Q: What does r²SCAN with HSE06 band edges give for the point defect F_O in Pb4Zr3TiO12 (PZT 75/25) (P1) (site 1a at 0.5 0.91 0.01, in the growth that favours it most) (remark: further charges may be stable)?
A: The formation energy with the Fermi level at midgap is -0.14 eV.

Q: What does DFT (r2SCAN) give for Co3Pd5 (P4/mmm)?
A: The absorption cross section per unit volume of a small sphere in water from 400 to 700 nm is 15 μm²/μm³ and the absorption cross section per unit volume of a small sphere in water from 700 to 1350 nm is 3.6 μm²/μm³.

Q: What does hybrid DFT (HSE06) give for Cr2F8MoNa (C2/m)?
A: The computed band gap is 3.42 eV.

Task: estimate the DFT (r2SCAN) result for orthorhombic-I ZrO2 (Pbca).
Answer: low-frequency dielectric constant 20.7
Measurements on ZrO2 (phase not stated) find a static permittivity of 25.

Task: estimate the MS2 result for Cu2GeHgS2Te2 (C2) (+2% biaxial strain in the (010) plane, other dimensions held).
Answer: computed band gap 0.00 eV

Task: estimate the r²SCAN+rVV10 result for InMnSe3Y (P21/m).
Answer: principal component of the electric field gradient at the yttrium site 2.70 ×10²¹ V/m², (Vxx − Vyy)/Vzz at the Y site 0.08, principal component of the electric field gradient at the manganese site -2.52 ×10²¹ V/m², (Vxx − Vyy)/Vzz at the Mn site 0.69, magnitude of CQ(Mn) 20.1 MHz and highest pure quadrupole resonance frequency of manganese 5.59 MHz

Task: estimate the DFT (LDA) result for Ca8GeP2Sn (I4/mmm).
Answer: average DOS within approximately ±0.4 eV of the Fermi level 0.395 states/eV per atom

Q: What does r²SCAN+rVV10 shifted to the HSE06 gap give for AcAgCl4 (C2/m)?
A: The refractive index at 589 nm in a direction 29° from the a axis is 1.85, the index of refraction for b-polarized light (589 nm) is 1.88 and the principal refractive index at 589 nm (axis inclined 39° to c) is 1.89.

Q: What does hybrid DFT (HSE06) give for As2CoIrTi2 (Pm)?
A: The computed band gap is 1.39 eV.

Q: What does DFT (r2SCAN) give for Ca2PdGe3 (Fmmm)?
A: The resistivity–mean free path product along the worst axis is 40.2 ×10⁻¹⁶ Ω m².

Q: What does DFT (r2SCAN) give for FeMo5Rh6 (Immm)?
A: The total magnetic moment per atom is 0.00 μB per atom.

Task: estimate the rev-vdW-DF2 result for VPt5 (Cmmm).
Answer: average DOS within approximately ±0.2 eV of the Fermi level 1.170 states/eV per atom, spin polarization ratio near the Fermi energy 21.71 % and maximum atom-resolved spin moment 0.696 μ_B

Task: estimate the DFT (r2SCAN) result for AgO (silver(I,III) oxide) (P42/mmc).
Answer: computed band gap 0.00 eV
In the lab, AgO (monoclinic, P21/c) shows a band gap of 0.7 eV.

Q: What does DFT (r2SCAN) give for Sb 3d core-level photoemission in Ga7InSb8 (F-43m) (reference: antimony, in space group 166)?
A: The binding energy with respect to the top of the valence band is 527.78 eV, the XPS binding energy shift is -0.42 eV, the initial-state contribution to the binding energy shift is -0.78 eV and the final-state relaxation component of ΔBE is 0.36 eV.

Task: estimate the DFT (r2SCAN) result for Nb8O56P15 (P1).
Answer: elastic constant C44 45.6 GPa, elastic constant C55 45.3 GPa, elastic constant C66 39.0 GPa, elastic constant C14 -8.3 GPa, elastic constant C15 1.7 GPa and elastic constant C16 -8.7 GPa

Task: estimate the DFT (r2SCAN) result for AgAsNb4O13 (Cmcm).
Answer: mean Bader atomic volume of silver 23.2 Å^3, mean Bader atomic volume of niobium 9.3 Å^3, mean Bader atomic volume of arsenic 7.7 Å^3 and mean Bader atomic volume of oxygen 15.2 Å^3